Computed values

tetragonal CuGa4AlTe8 (space group P-42m) / r²SCAN and r²SCAN+rVV10 / ε_inf 10.2 / lattice contribution to the permittivity ε_latt 2.49 / optical refractive index 3.20 / n_max − n_min 0.054 / normal-incidence reflectance below the band gap 0.274 / electronic polarizability 75.2 Å³ per formula unit
orthorhombic InGaN2 (space group Pmc21) / r2SCAN meta-GGA / ε_inf 6.72 / lattice contribution to the permittivity ε_latt 5.04 / optical refractive index 2.59 / n_max − n_min 0.021 / normal-incidence reflectance below the band gap 0.196 / electronic polarizability 8.36 Å³ per formula unit
Cs2TiCl6 (space group Fm-3m) / HSE06 hybrid DFT / ε_inf 3.06 / optical refractive index 1.75 / n_max − n_min 0.000 / normal-incidence reflectance below the band gap 0.074 / electronic polarizability 25.4 Å³ per formula unit
rhombohedral AgAuF6 (space group R-3) / r2SCAN meta-GGA / ε_inf 10.9 / lattice contribution to the permittivity ε_latt 2.40 / optical refractive index 3.30 / n_max − n_min 0.127 / normal-incidence reflectance below the band gap 0.286 / electronic polarizability 24.7 Å³ per formula unit
hexagonal SrNb4O11 (space group P6322) / r2SCAN meta-GGA / ε_inf 5.55 / lattice contribution to the permittivity ε_latt 167 / optical refractive index 2.36 / n_max − n_min 0.072 / normal-incidence reflectance below the band gap 0.163 / electronic polarizability 30.3 Å³ per formula unit
trigonal FeScIrO6 (space group P-31c) / HSE06 hybrid DFT / ε_inf 8.64 / optical refractive index 2.94 / n_max − n_min 0.022 / normal-incidence reflectance below the band gap 0.242 / electronic polarizability 16.7 Å³ per formula unit
alpha-BeCl2 (space group Ibam) / HSE06 hybrid DFT / ε_inf 2.59 / optical refractive index 1.61 / n_max − n_min 0.091 / normal-incidence reflectance below the band gap 0.054 / electronic polarizability 5.37 Å³ per formula unit [lab value: BeCl2 (phase not stated): refractive index 1.719 (293 K)]
tetragonal ordered Ge0.5Si0.5O2 (space group I-4) / r2SCAN meta-GGA / ε_inf 2.38 / frequency of the softest optical mode at the Brillouin-zone center 154 cm⁻¹ / highest phonon frequency at Γ with the non-analytical term correction 1115 cm⁻¹ / average frequency of the IR-active modes 330 cm⁻¹
triclinic RuGe4P4 (space group P1) / HSE06 hybrid DFT / ε_inf 13.8 / optical refractive index 3.72 / n_max − n_min 0.126 / normal-incidence reflectance below the band gap 0.332 / electronic polarizability 31.6 Å³ per formula unit
NaCl-type barium sulphide / r²SCANh / ε_inf 4.23 [lab value: electronic permittivity 4.64 (rock-salt)]
tetragonal AgAlGeSe4 (space group I-4) / HSE06 hybrid DFT / ε_inf 6.21 / optical refractive index 2.49 / n_max − n_min 0.022 / normal-incidence reflectance below the band gap 0.183 / electronic polarizability 27.0 Å³ per formula unit
monoclinic Cd3O2S (space group Cc) / r2SCAN meta-GGA / ε_inf 6.55 / lattice contribution to the permittivity ε_latt 5.12 / optical refractive index 2.56 / n_max − n_min 0.067 / normal-incidence reflectance below the band gap 0.192 / electronic polarizability 17.5 Å³ per formula unit